When HgAuNa (P6̄m2) is calculated with SevenNet-0 (machine-learned potential), the cell volume V (Z = 1) is 69.60 Å³ and the volume per atom is 23.20 Å³.
We ran r2SCAN meta-GGA on GaScO₃ (P6₃/mmc) and found that its cell volume V (Z = 2) is 109.9 Å³.
When GeMnO₃ (R3̄) is calculated with rev-vdW-DF2, the cell volume V (hexagonal axes) is 393.1 Å³, the number of formula units Z is 6 and the volume per atom is 13.10 Å³.
We ran r²SCAN+rVV10 on Mg₉Sb₂AsN₃ (Cmmm) and found that its cell volume V is 473.4 Å³ and its number of formula units Z is 2.
We ran MACE-MPA-0 (machine-learned potential) on GaCuAsCl (I2₁2₁2₁) (remark: doubtful: it relaxed to a cell whose proportions differ from the given one's by over 8%) and found that its cell volume V (Z = 4) is 372.1 Å³.
We ran r2SCAN meta-GGA on Cs(NH3)NH2 (Pnma) and found that its cell volume V is 387.8 Å³ and its number of atoms in the cell is 32.
We ran DFT (PBEsol) on CuAuRb₂Se₂ (C2/m) and found that its cell volume V (Z = 2) is 401.9 Å³ and its volume per atom is 33.49 Å³.
We ran r²SCAN+rVV10 on Al₂ZnGeSb₄ (P4̄2m) and found that its cell volume V (8 atoms) is 229.4 Å³.
When Ti₂CF₂ (R3̄m) is calculated with rev-vdW-DF2, the cell volume V (hexagonal axes) is 171.8 Å³, the number of atoms in the cell is 15 and the volume per atom is 11.45 Å³.
We ran PET-MAD-S 1.6 (machine-learned potential) on TiSi (F-43m) and found that its cell volume V is 191.3 Å³, its number of formula units Z is 4 and its volume per atom is 23.91 Å³.
We ran HSE06 hybrid DFT on TiVWC₃ (P6̄) and found that its cell volume V is 60.49 Å³ and its number of atoms in the cell is 6.
When CrZrV₂N₄ (Pmmm) is calculated with HSE06 hybrid DFT, the cell volume V (Z = 1) is 79.80 Å³.
We ran r²SCAN+rVV10 on half-Heusler NiZrGe and found that its cell volume V is 199.2 Å³ and its number of formula units Z is 4.
When Al₅AuRu₄ (P4/mmm) is calculated with DFT (PBEsol), the cell volume V (Z = 1) is 137.1 Å³.
When V₂HfN₃ (P2₁/m) is calculated with DFT (PBEsol), the cell volume V is 114.8 Å³, the number of atoms in the cell is 12 and the volume per atom is 9.566 Å³.
We ran SCAN+rVV10 on TaZrSi₂Te₂ (Imma) and found that its cell volume V is 519.1 Å³ and its number of formula units Z is 4.